Computed values

Calculations on FeNdTe3 (Cmcm) with r2SCAN+rVV10 yield a volume of the conventional unit cell (Z = 4) of 642.0 Å³.